First-principles data

Q: What does PET-MAD-S 1.6 (machine-learned potential) give for Sn4C2TeSe (P-6m2)?
A: The volume of the conventional unit cell is 162.4 Å³ and the number of atoms in the cell is 8.

Q: What does MACE-MPA-0 (machine-learned potential) give for Sr₂NbPbO₆ (P4/mmm)?
A: The unit cell volume (10 atoms) is 153.9 Å³.

Q: What does SCAN give for HfTiN₂O (I4mm)?
A: The conventional cell volume is 155.3 Å³ and the number of formula units Z is 2.

Task: estimate the r²SCAN result for PbGa3O6 (R-3).
Answer: volume of the conventional unit cell (hexagonal axes) 713.4 Å³, number of formula units Z 6 and volume per atom 11.89 Å³

Task: estimate the optB88-vdW result for 1T-PtSe₂ (P3̄m1).
Answer: unit cell volume 64.11 Å³ and number of atoms in the cell 3

Q: What does GGA-PBE give for LiCa₂CuPb₅ (P4/mmm)?
A: The volume of the unit cell is 259.5 Å³, the number of formula units Z is 1 and the volume per atom is 28.83 Å³.

Q: What does HSE06 give for Pt₃C (R3̄c)?
A: The volume of the conventional unit cell (hexagonal axes, Z = 6) is 320.2 Å³.

Q: What does r2SCAN+rVV10 give for LiLaBi₂ (P4/nmm)?
A: The unit-cell volume (Z = 2) is 225.8 Å³ and the volume per atom is 28.22 Å³.